Simulation summary

Fe7 Ni1 (Pmmm, orthorhombic) | LDA | density of states N(E) averaged over approximately E<sub>F</sub> ± 0.2 eV: 1.154 states/eV per atom | spin polarization near the Fermi level: -19.79 % | max. atomic spin moment m<sub>s</sub>: 2.627 Bohr magnetons
rhombohedral Ca<sub>2</sub>AsI(0001) covered by trigonal Ti<sub>2</sub>O(0001) | r2SCAN+rVV10 | closest atomic contact across the interface: 2.71 Å | interface dipole: 0.697 eV
C2 Sb1 Ti4 Zn1 (P-6m2, hexagonal), with the lattice vectors of Ti<sub>4</sub>AuC<sub>2</sub>Sb | r2SCAN | density of states N(E) averaged over approximately E<sub>F</sub> ± 0.2 eV: 0.486 states/eV per atom
Ca3HoSb3 (Cc) | HSE06 (remark: 4f levels left out) | calculated direct band gap: 1.27 eV | calculated band-gap energy (incl. SOC): 0.79 eV | calculated direct gap E<sub>g</sub>,dir with spin-orbit coupling included: 1.07 eV